DFT results

With DFT (LDA), we obtain for LiBaBi (space group P-6m2) a conventional cell volume of 94.09 Å³, a number of atoms in the cell of 3 and a volume per atom of 31.36 Å³. With DFT-PBEsol, we obtain for SnGeSeTe (space group R3m) a unit cell volume (hexagonal axes) of 316.4 Å³ and a number of atoms in the cell of 12. With DFT-HSE06, we obtain for Mg2ZnN2 (space group P3m1, no. 156) a unit cell volume (5 atoms) of 56.70 Å³ and a volume per atom of 11.34 Å³. Calculations on Mo4Ir3Pt (space group Cmm2, no. 35) with PET-OMat-S (machine-learned potential) yield a unit cell volume (16 atoms) of 240.5 Å³. With AM05+SOC, we obtain for α-elemental tin a unit-cell volume of 282.9 Å³ and a number of atoms in the cell of 8. With DFT-r2SCAN, we obtain for Al6P5As (space group P-4m2) a unit cell volume (Z = 1) of 250.3 Å³ and a volume per atom of 20.86 Å³. Calculations on InGaS2 (space group P63mc, no. 186) with r2SCAN+D3(BJ) yield a unit cell volume of 190.6 Å³ and a number of formula units Z of 2. Calculations on TiTaPb (space group P4/nmm, no. 129) with DFT-r2SCAN yield a cell volume (6 atoms) of 132.4 Å³. Calculations on SrCa3Zn4O8 (space group Pm, no. 6) with rigid-ion Morse (force field) yield a unit cell volume (16 atoms) of 200.2 Å³. Calculations on Ti2TaAl (space group P4/mmm, no. 123) with mBEEF yield a unit cell volume of 66.06 Å³ and a number of atoms in the cell of 4. Calculations on In2Al2PAs3 (space group Cm, no. 8) with DFT (LDA) yield a volume of the conventional unit cell of 384.6 Å³ and a number of formula units Z of 2. Calculations on Hg6SSe4Te (space group P3m1) with Stillinger-Weber (force field) yield a volume of the unit cell (12 atoms) of 341.1 Å³ and a volume per atom of 28.43 Å³. Calculations on Hf4V4SiGe3 (space group Amm2, no. 38) with DFT-r2SCAN yield a unit cell volume of 390.1 Å³, a number of formula units Z of 2 and a volume per atom of 16.25 Å³. Calculations on TiSnSe (space group P4/nmm, no. 129) with DFT-r2SCAN yield a unit-cell volume of 122.0 Å³, a number of atoms in the cell of 6 and a volume per atom of 20.34 Å³. With PET-OMat-S (machine-learned potential), we obtain for PtPbF6 (space group R-3, no. 148) a volume of the conventional unit cell (hexagonal axes, 24 atoms) of 412.4 Å³. With DFT (LDA), we obtain for magnesium selenide (MgSe) (space group R3m, no. 160) a unit-cell volume (hexagonal axes) of 455.9 Å³ and a number of atoms in the cell of 18.